{"compound": "ScTaCo2Sb2", "space_group": "Pmn21", "method": "r²SCAN", "largest longitudinal e [C/m²]": 0.65, "largest longitudinal d [pC/N]": 3.9, "largest shear d [pC/N]": 6.9, "size of hydrostatic d [pC/N]": 0.6, "largest longitudinal g [mV m/N]": 17.1, "largest thickness coupling k2 [%]": 0.7}
{"compound": "Cu3Y3Sb4", "space_group": "#220", "method": "r²SCAN", "largest longitudinal e [C/m²]": 0.86, "largest longitudinal d [pC/N]": 8.0, "largest shear d [pC/N]": 13.8, "size of hydrostatic d [pC/N]": 0.0, "largest longitudinal g [mV m/N]": 28.5, "largest thickness coupling k2 [%]": 1.7}
{"compound": "Ga3LaBaO7", "space_group": "#35", "method": "r²SCAN", "largest longitudinal e [C/m²]": 0.56, "largest longitudinal d [pC/N]": 7.1, "largest shear d [pC/N]": 15.9, "size of hydrostatic d [pC/N]": 2.4, "largest longitudinal g [mV m/N]": 66.1, "largest thickness coupling k2 [%]": 2.1}
{"compound": "HfCr3GaSe8", "space_group": "#160", "method": "r²SCAN and PBEsol+U", "largest longitudinal e [C/m²]": 0.16, "largest longitudinal d [pC/N]": 1.9, "largest shear d [pC/N]": 4.5, "size of hydrostatic d [pC/N]": 2.1, "largest longitudinal g [mV m/N]": 13.9, "largest thickness coupling k2 [%]": 0.2}